DFT results

Within DFT (LDA), Al3N2As (space group Cmc21) (+2.25% biaxial strain in the (001) plane, other dimensions held) is found to have a hole mass (harmonic mean over directions) of 1.008 m_e.
B4InN5 (space group Imm2) was studied in vdW-DF-cx, where its hole mass (harmonic mean over directions) equals 1.003 m_e.